Computed values

formula; space group; functional; result
Pd7Mn; Fm-3m; r²SCAN; "unscreened Drude plasma energy 6.18 eV; energy of the lowest-lying plasmon 7.93 eV; LSPR quality factor −ε′/ε″ (λ = 633 nm) 0.84; solar energy absorption of an opaque layer 28 %; visible light transmission (VLT) through a 10 nm film 27 %; average interband contribution to Im(ε) in the 800–2500 nm range 40"
Ga4Cu3NiY2; P-4m2; r²SCAN; "unscreened Drude plasma energy 5.27 eV; minimum Drude plasma frequency over polarization directions 4.24 eV; energy of the lowest-lying plasmon 13.98 eV; LSPR quality factor −ε′/ε″ (λ = 633 nm) 0.82; solar energy absorption of an opaque layer 34 %; visible light transmission (VLT) through a 10 nm film 38 %"
LiAuAl; P63/mmc; r²SCAN; "unscreened Drude plasma energy 7.37 eV; minimum Drude plasma frequency over polarization directions 7.22 eV; energy of the lowest-lying plasmon 10.87 eV; LSPR quality factor −ε′/ε″ (λ = 633 nm) 1.5; solar energy absorption of an opaque layer 22 %; visible light transmission (VLT) through a 10 nm film 28 %"
Al4Ag2Ba; Cmmm; r²SCAN; "unscreened Drude plasma energy 6.29 eV; minimum Drude plasma frequency over polarization directions 3.75 eV; energy of the lowest-lying plasmon 11.44 eV; LSPR quality factor −ε′/ε″ (λ = 633 nm) 0.71; solar energy absorption of an opaque layer 28 %; visible light transmission (VLT) through a 10 nm film 21 %"